r2SCAN+rVV10 predicts that AgNb$_{2}$Te$_{4}$ (Pm, No. 6) has a wavelength (dip in reflectance) of 620 nm and a reflectance (dip in reflectance) of 34 %.
r2SCAN+rVV10 gives BiCa$_{2}$K$_{2}$Sb (P4mm, No. 99) an electron mass (in the ab plane) of 0.31 m_e and an electron mass (along c) of 0.43 m_e.
r2SCAN+rVV10 predicts that K$_{2}$Se$_{3}$Y$_{2}$ (R$\bar{3}$m, No. 166) has a density of 3.68 g/cm³, an energy above competing phases of 28 meV/atom, a cohesive energy of 4.40 eV/atom and a states at Fermi level of 0.32 per eV per atom.
r2SCAN with HSE06 band edges gives Te on Ca's site in CaTe2O5 (P21/c) (remark: further charges may be stable) a transition level above valence band (+4/+2) of 0.98 eV, a transition level below conduction band (+4/+2) of 3.74 eV, a transition level above valence band (+2/0) of 2.76 eV, a transition level below conduction band (+2/0) of 1.96 eV, a transition level above valence band (0/-1) of 3.36 eV and a transition level below conduction band (0/-1) of 1.36 eV.
r2SCAN+rVV10 and r2SCAN predicts that RbDyZnTe3 (Cmcm) has a hole Frohlich coupling of 1.56, a hole polaron binding of 27 meV, a hole polaron mass of 0.57 m_e and a mean longitudinal polar phonon of 17 meV.
r²SCAN predicts that Ag$_{2}$In$_{3}$NiY$_{3}$ (P$\bar{6}$2m, No. 189) has an absorption of a small sphere in water (400 to 700 nm) of 17 μm²/μm³ and an absorption of a small sphere in water (700 to 1350 nm) of 5.6 μm²/μm³.
r2SCAN+rVV10 gives As$_{2}$RhSr$_{2}$ (C2/m, No. 12) a reflectance (450 nm) of 32 %, a reflectance (550 nm) of 34 %, a reflectance (633 nm) of 38 % and a reflectance (650 nm) of 40 %.
an optimally tuned hybrid (PBE-based) gives HfLu$_{2}$MgN$_{4}$ (I4/mmm, No. 139) a tuned share of exact exchange at short range of 17.6 % and a spread of the Wannier function that it's tuned on of 1.92 Å².
r²SCAN gives BaAu2Si2 (P4/nmm) a reflectance (450 nm) of 49 %, a reflectance (550 nm) of 47 %, a reflectance (633 nm) of 52 % and a reflectance (650 nm) of 53 %.
r²SCAN gives Pd6CuSn2 (P42/mnm) a states at the Fermi level per eV per atom of its element (Pd 4d) of 0.29, a states at the Fermi level per eV per atom of its element (Cu 3d) of 0.12, a states at the Fermi level per eV per atom of its element (Sn 5s) of 0.079 and a states at the Fermi level per eV per atom of its element (Sn 5p) of 0.46.
r²SCAN gives CdMg$_{14}$O$_{16}$Zn (Pmmm, No. 47) an electron density of states mass of 0.36 m_e, an effective density of conduction states at 300 K of 5.5e+18 per cm³, a distance to the next conduction band of 2.67 eV, a hole mass of 0.76 m_e, a hole density of states mass of 1.8 m_e and an effective density of valence states at 300 K of 6.3e+19 per cm³.
r2SCAN+U predicts that Fe10OF19 (Amm2) has an electron mass (along a) of 2.8 m_e.
r²SCAN gives HfPdAu (P4/nmm) a unscreened plasma energy of free electrons of 4.19 eV, a least unscreened plasma energy over polarisations of 3.69 eV, a lowest plasmon of 11.39 eV, a sunlight absorbed by an opaque piece of 55 %, a daylight through a 10 nm film of 30 % and a width of hyperbolic range of 0.00 eV.
r2SCAN+rVV10 gives Br$_{6}$GeLi$_{2}$Zn (P1, No. 1) an energy above hull of 27 meV/atom, a cohesive energy of 2.93 eV/atom and a density of 3.93 g/cm³.
HSE gives DyY3S6 (P21/m) (remark: 4f levels left out) a calculated least direct gap of 1.94 eV and a calculated band gap with spin-orbit coupling of 1.93 eV.
r2SCAN+rVV10 gives CsCuLa$_{2}$S$_{3}$Se (Cmcm, No. 63) a field gradient Vzz (Se) of 11.5 ×10²¹ V/m² and a field gradient's asymmetry (Se) of 0.76.
r²SCAN gives FePd2Pt9 (P4/mmm) a shear modulus of 77.8 GPa, a Young's modulus of 211 GPa, a Poisson ratio of 0.36, a density of 18.7 g/cm³, a hydrostatic bulk modulus of 248 GPa and a universal anisotropy index of 0.45.
r2SCAN+rVV10 predicts that Ra2HOAt (C2/m) has an electron effective mass of 0.77 electron masses.
r2SCAN+rVV10 gives C$_{6}$H$_{10}$N$_{6}$O$_{4}$ (P$\bar{1}$, No. 2) a distance to the next valence band of 0.17 eV.
r2SCAN+rVV10 shifted to the HSE06 gap predicts that stannous pyrophosphate (Sn$_{2}$P$_{2}$O$_{7}$) (P$\bar{1}$, No. 2) has a refractive index at 589 nm (at 49° from a) of 1.82, a refractive index at 589 nm (at 39° from c) of 1.88 and a refractive index at 589 nm (at 29° from b) of 1.93.
HSE predicts that O$_{9}$Pa$_{3}$Pu$_{2}$ (I$\bar{4}$m2, No. 119) has a calculated band gap of 0.00 eV.
r2SCAN+rVV10 gives AuPSr$_{2}$ (R$\bar{3}$m, No. 166) a formation energy of -1.00 eV per atom.
r2SCAN shifted to the HSE06 gap gives lanthanum gallium garnet (La$_{3}$Ga$_{5}$O$_{12}$) (Ia$\bar{3}$d, No. 230) an onset of direct absorption at 10 per μm of 6.20 eV, a direct absorption at 589 nm of 0.00 per μm and an efficiency of an ideal solar cell 0.5 μm thick by direct absorption of 0.0 %.
GGA-PBEsol predicts that Mg$_{2}$PbS$_{4}$Sn (Pmm2, No. 25) has an electron effective mass of 0.25 electron masses.
HSE gives a (110)-oriented surface of beryllium hydride (BeH$_{2}$) (I$\bar{4}$2d, No. 122) (8.3 Å thick) a surface energy of 0.92 J/m².
r²SCAN gives NiAg2Si (I-4m2) (remark: doubtful: it relaxed to a cell whose proportions differ from the given one's by over 8%) a lowest optical phonon at the zone centre (negative if imaginary) of 76.97 cm⁻¹.
r2SCAN+U predicts that BaO$_{8}$S$_{2}$V (R$\bar{3}$, No. 148) (remark: without LO-TO splitting) has a highest zone-center phonon of 1162 cm⁻¹.
r2SCAN+rVV10 shifted to the HSE06 gap gives BiEu$_{4}$I$_{5}$ (C2/m, No. 12) a calculated onset above band gap of 0.05 eV, an onset of direct absorption at 10 per μm of 2.66 eV, a direct absorption at 589 nm of 8.5 per μm and an efficiency of an ideal solar cell 0.5 μm thick by direct absorption of 30.2 %.
r²SCAN predicts that CuGa$_{2}$La (Cmcm, No. 63) has a mean interband ε2 from 800 to 2500 nm of 37.
r²SCAN predicts that BSbTa$_{2}$ (P6$_{3}$/mmc, No. 194) has a states at Fermi level with spin-orbit coupling of 0.24 per eV per atom.
r2SCAN with the gap of HSE06, with independent particles predicts that BaGa2Sb2O7 (R32) has a highest principal long-wave refractive index of 1.85 and an energy of the single oscillator that stands for its dispersion of 8.2 eV.
r2SCAN+rVV10 predicts that La$_{2}$SeSn (I4$_{1}$/amd, No. 141) has a states at Fermi level with spin-orbit coupling of 0.22 per eV per atom.